| compound | space group | method | wavelength (dip in reflectance) [nm] | reflectance (dip in reflectance) [%] |
|---|---|---|---|---|
| Nb3Sn2V4 | P-3m1, trigonal | r²SCAN | 690 | 52 |
| Mg6PdRh2 | P-3m1, trigonal | r²SCAN | 520 | 48 |